{"compound": "In3Al2P2As3", "space_group": "R3m", "method": "GFN1-xTB (tight binding)", "conventional cell volume (hexagonal axes) [Å³]": 739.6, "number of formula units Z": 3}
{"compound": "Ca3Mg3La4", "space_group": "P2/m", "method": "HISS", "remark": "doubtful: the cells may differ in a second way, such as a distortion that only some of them made, so their differences needn't come from the stated change", "conventional cell volume [Å³]": 360.1, "number of formula units Z": 1, "volume per atom [Å³]": 36.01}
{"compound": "RbAgMgS2", "space_group": "Cmme", "method": "r2SCAN+rVV10", "conventional cell volume (Z = 4) [Å³]": 506.0}
{"compound": "GdNbN2", "space_group": "P63/mmc", "method": "PBE", "conventional cell volume (Z = 2) [Å³]": 100.2}
{"compound": "MoRh2Al", "space_group": "P4/mmm", "method": "PET-MAD-S 1.6 (machine-learned potential)", "conventional cell volume [Å³]": 55.62, "number of atoms in the cell": 4}
{"compound": "monoclinic YNbO4", "method": "r2SCAN", "conventional cell volume (24 atoms) [Å³]": 295.4}
{"compound": "LaAuOS", "space_group": "Cmme", "method": "r2SCAN", "conventional cell volume (Z = 4) [Å³]": 312.6}
{"compound": "ScCu2Ni2In", "space_group": "P-4m2", "method": "PET-OMat-S (machine-learned potential)", "conventional cell volume (Z = 2) [Å³]": 170.3}
{"compound": "SrMnF6", "space_group": "R-3m", "method": "r2SCAN+U", "conventional cell volume (hexagonal axes, 24 atoms) [Å³]": 297.1}
{"compound": "Y2ZrN2S2", "space_group": "P-6m2", "method": "SevenNet-l3i5 (machine-learned potential)", "conventional cell volume [Å³]": 133.1, "number of atoms in the cell": 7}
{"compound": "La2PtGeI2", "space_group": "P3m1", "method": "r2SCAN+D4", "conventional cell volume (Z = 1) [Å³]": 196.1}
{"compound": "NbWTiC3", "space_group": "Cm", "method": "PET-OMAD-S (machine-learned potential)", "conventional cell volume (12 atoms) [Å³]": 128.2}
{"compound": "Be4OsGe", "space_group": "F-43m", "method": "MACE-MPA-0 (machine-learned potential)", "conventional cell volume (24 atoms) [Å³]": 229.7}
{"compound": "HgGaSi5As3", "space_group": "P1", "method": "r2SCAN+rVV10", "conventional cell volume (Z = 1) [Å³]": 218.7, "volume per atom [Å³]": 21.87}
{"compound": "CaPbO3", "space_group": "Pnma", "method": "r2SCAN+rVV10", "conventional cell volume (20 atoms) [Å³]": 270.6, "volume per atom [Å³]": 13.53}
{"compound": "Mg2TiZn6", "space_group": "P6/mmm", "method": "LDA", "conventional cell volume [Å³]": 134.3, "number of atoms in the cell": 9}